DFT results

SevenNet-l3i5 (machine-learned potential) predicts that Al2Bi3Cd3GaTe3 in Cm has a unit cell volume of 839.3 Å³, a number of formula units Z of 2 and a volume per atom of 34.97 Å³.

PBEsol gives rocksalt indium(III) nitride in Fm-3m a unit cell volume (8 atoms) of 99.95 Å³.

PW91 gives K10N3Cl in P-6m2 a unit cell volume of 501.8 Å³, a number of atoms in the cell of 14 and a volume per atom of 35.84 Å³.

r2SCAN gives GaLaPt in Pnma a unit-cell volume of 259.1 Å³, a number of formula units Z of 4 and a volume per atom of 21.59 Å³.

PBE predicts that CdN6Re3 in R3 has a cell volume (hexagonal axes) of 800.4 Å³ and a number of atoms in the cell of 60.

PBEsol predicts that CoIrZr2 in P4/mmm has a unit-cell volume (Z = 1) of 66.67 Å³.

r2SCAN gives AuNb2Ni2 in P4/mbm a volume of the conventional unit cell (Z = 2) of 147.9 Å³.

r2SCAN gives SrPdSi in P213 a cell volume (Z = 4) of 278.2 Å³.

r2SCAN+rVV10 predicts that CsCuSe3 in C2/c has a unit-cell volume of 573.2 Å³ and a number of formula units Z of 4.

optB88-vdW predicts that CHfNTi3 in Amm2 has a unit cell volume of 162.4 Å³ and a number of atoms in the cell of 12.

PBEsol predicts that Mg2ZrCu in I4/mmm has a volume of the unit cell of 300.4 Å³ and a number of atoms in the cell of 16.

LDA predicts that ordered Sn0.5Ge0.25Si0.25 in P3m1 has a volume of the unit cell of 106.0 Å³ and a number of atoms in the cell of 4.